Task: estimate the DFT-r2SCAN result for monoclinic Na3Mg2NpO6 (space group #12).
Answer: nearest neighbours (Mg–O) 2.14 Å, nearest neighbours (Np–O) 2.14 Å and nearest neighbours (Na–O) 2.37 Å

Task: estimate the DFT-r2SCAN result for monoclinic Y8P3S4 (space group #12).
Answer: nearest neighbours (Y–P) 2.75 Å and nearest neighbours (Y–S) 2.75 Å

Q: What does r2SCAN+U+rVV10 give for tetragonal TlMnBr2Cl (space group #123)?
A: The nearest neighbours (Mn–Cl) is 2.45 Å, the nearest neighbours (Mn–Br) is 2.66 Å and the nearest neighbours (Tl–Br) is 3.62 Å.

Task: estimate the r2SCAN+U result for trigonal CsFePdF6 (space group #149).
Answer: nearest neighbours (Fe–F) 1.95 Å, nearest neighbours (Pd–F) 2.18 Å and nearest neighbours (Cs–F) 2.99 Å

Q: What does r2SCAN+rVV10 give for monoclinic In4SbS8 (space group #8)?
A: The nearest neighbours (In–S) is 2.38 Å and the nearest neighbours (Sb–S) is 2.38 Å.

Task: estimate the DFT-r2SCAN result for orthorhombic Cu5P (space group #65).
Answer: nearest neighbours (Cu–Cu) 2.52 Å and nearest neighbours (Cu–P) 2.52 Å

Q: What does DFT-r2SCAN give for cubic CuMnCr4Se8 (space group #216)?
A: The nearest neighbours (Cu–Se) is 2.41 Å, the nearest neighbours (Mn–Se) is 2.46 Å and the nearest neighbours (Cr–Se) is 2.53 Å.

Q: What does DFT-r2SCAN give for cubic LiPmPtSn (space group #216)?
A: The nearest neighbours (Li–Pm) is 2.95 Å, the nearest neighbours (Li–Sn) is 2.95 Å and the nearest neighbours (Pm–Pt) is 2.95 Å.

Task: estimate the DFT-r2SCAN result for orthorhombic CsK2LiH4 (space group #63).
Answer: nearest neighbours (Li–H) 1.87 Å, nearest neighbours (K–H) 2.72 Å and nearest neighbours (Cs–H) 3.16 Å

Q: What does DFT-r2SCAN give for K3NaPu2O6 (space group C2/c)?
A: The nearest neighbours (Pu–O) is 2.25 Å, the nearest neighbours (Na–O) is 2.51 Å and the nearest neighbours (K–O) is 2.64 Å.

Q: What does r2SCAN+rVV10 give for tetragonal Tl5Se2I (space group #140)?
A: The nearest neighbours (Tl–Se) is 3.05 Å and the nearest neighbours (Tl–I) is 3.38 Å.

Q: What does r2SCAN+U give for tetragonal Li4GeV2SiO10 (space group #115)?
A: The nearest neighbours (Si–O) is 1.63 Å, the nearest neighbours (V–O) is 1.64 Å, the nearest neighbours (Ge–O) is 1.75 Å and the nearest neighbours (Li–O) is 2.04 Å.

Task: estimate the r2SCAN+rVV10 result for orthorhombic RbBeCl3 (space group #36).
Answer: nearest neighbours (Be–Cl) 1.98 Å and nearest neighbours (Rb–Cl) 3.34 Å

Q: What does DFT-r2SCAN give for tetragonal BaCoAuP (space group #129)?
A: The nearest neighbours (Co–P) is 2.22 Å, the nearest neighbours (Au–Au) is 2.74 Å and the nearest neighbours (Ba–P) is 3.28 Å.

Task: estimate the DFT-r2SCAN result for orthorhombic Ca6Pd5Sn (space group #71).
Answer: nearest neighbours (Ca–Pd) 3.02 Å and nearest neighbours (Ca–Sn) 3.15 Å

Q: What does DFT-r2SCAN give for La3Cu2Ga4 (space group C2/m)?
A: The nearest neighbours (Cu–Ga) is 2.49 Å, the nearest neighbours (La–Cu) is 3.17 Å and the nearest neighbours (La–Ga) is 3.18 Å.

Q: What does DFT-r2SCAN give for tetragonal Hf2Fe (space group #140)?
A: The nearest neighbours (Hf–Fe) is 2.68 Å.

Task: estimate the DFT-r2SCAN result for tetragonal V4Mo3Mn (space group #123).
Answer: nearest neighbours (V–Mn) 2.62 Å and nearest neighbours (V–Mo) 2.63 Å

Q: What does DFT-r2SCAN give for tetragonal LaRhSiN (space group #129)?
A: The nearest neighbours (Si–N) is 1.76 Å, the nearest neighbours (Rh–Si) is 2.36 Å and the nearest neighbours (La–N) is 2.43 Å.

Task: estimate the DFT-r2SCAN result for ZrTi2GaC (space group P4/mmm).
Answer: nearest neighbours (Ti–C) 2.08 Å, nearest neighbours (Zr–C) 2.27 Å and nearest neighbours (Zr–Ga) 2.94 Å

Q: What does r2SCAN+rVV10 give for orthorhombic YZnInTe3 (space group #62)?
A: The nearest neighbours (Zn–Te) is 2.64 Å, the nearest neighbours (Y–Te) is 3.07 Å and the nearest neighbours (In–Te) is 3.40 Å.

Task: estimate the DFT-r2SCAN result for tetragonal CaMg6ZnO8 (space group #123).
Answer: nearest neighbours (Zn–O) 2.02 Å, nearest neighbours (Mg–O) 2.07 Å and nearest neighbours (Ca–O) 2.17 Å

Q: What does DFT-r2SCAN give for orthorhombic NdGdS3 (space group #63)?
A: The nearest neighbours (Gd–S) is 2.69 Å and the nearest neighbours (Nd–S) is 2.79 Å.

Task: estimate the DFT-r2SCAN result for orthorhombic GaSn3 (space group #63).
Answer: nearest neighbours (Ga–Ga) 2.74 Å, nearest neighbours (Ga–Sn) 2.94 Å and nearest neighbours (Sn–Sn) 3.12 Å